Computed values

r²SCAN run on VWMo2 (space group P4/mmm) finished: density of states at the Fermi energy = 0.45 per eV per atom
r²SCAN run on orthorhombic Ti₆Co₅Cu (space group Immm) finished: density of states at the Fermi energy = 0.64 per eV per atom
r²SCAN run on cubic BaCuGa (space group P2₁3) finished: density of states at the Fermi energy = 0.24 per eV per atom
r²SCAN run on monoclinic Mo₂Co₃Rh₃ (space group Pm) finished: density of states at the Fermi energy = 0.61 per eV per atom